DFT results

formula	space group	case	theory	remark	result
BaCu2SiS4	I222	-	DFT-r2SCAN	without LO-TO splitting	highest optical phonon frequency at Γ 502 cm⁻¹
ordered SrSe0.5S0.5	P4/nmm, no. 129	-	r2SCAN+rVV10	-	main component Vzz of the EFG tensor at Se 1.16 ×10²¹ V/m²; Se quadrupolar asymmetry parameter ηQ 0.00; main component Vzz of the EFG tensor at S -0.63 ×10²¹ V/m²; S quadrupolar asymmetry parameter ηQ 0.00; abs(CQ) for S 1.06 MHz; highest S NQR frequency 0.532 MHz
YMg2	Fd-3m, no. 227	-	DFT-r2SCAN	-	smallest magnesium–magnesium separation d_min 3.02 Å; minimum yttrium–magnesium bond distance d_min 3.54 Å
magnesium fluoride (110) (P42/mnm) on a hafnium oxide (100) (P42/nmc) substrate	-	-	r2SCAN+rVV10 with HSE06 band edges	-	VBO (MgF2 − HfO2) -2.95 eV; CBO (MgF2 − HfO2) 0.378 eV
rock-salt barium polonide	-	-	HSE06+D3	-	formation energy from the elements -1.84 eV per atom
CuNi4O5	C2/m, no. 12	-	r2SCAN+U+rVV10	-	compression modulus 213 GPa
Sr2RhPtAl4	Amm2, no. 38	-	DFT-r2SCAN	-	product of resistivity and electron mean free path along the least favourable axis 26.4 ×10⁻¹⁶ Ω m²
lanthanum monotelluride (100) (Fm-3m) contact to zinc oxide (10-10) (P63mc)	-	-	r2SCAN+rVV10 with HSE06 band edges	this method failed a lab check: a barrier's change between two metals on one substrate	n-SBH -0.33 eV; p-SBH 2.85 eV
Cd2Ru(CN)6	P-31m	electrons	r2SCAN with spin–orbit coupling	-	Seebeck coefficient at 600 K and a carrier concentration of 1e+18 cm⁻³ -572 μV/K; Seebeck coefficient at 600 K and a carrier concentration of 1e+19 cm⁻³ -376 μV/K; Seebeck coefficient at 600 K and a carrier concentration of 1e+20 cm⁻³ -197 μV/K; Seebeck coefficient at 600 K and a carrier concentration of 1e+21 cm⁻³ -106 μV/K
CdHgSe2	I-42d	-	WC	-	calculated energy band gap 0.00 eV
Tl3YU2Te6	C2/m, no. 12	-	r2SCAN+rVV10 shifted to the HSE06 gap	-	n∞ 3.06; electronic dielectric constant 9.35; RI at 589 nm 2.95; Δn(λ → ∞) 0.226; birefringence Δn at 589 nm 0.572; direct absorption onset at α = 1 μm⁻¹ 1.41 eV
Hf6IrIn2	P-62m	-	DFT-r2SCAN	-	calculated band gap including spin-orbit coupling 0.00 eV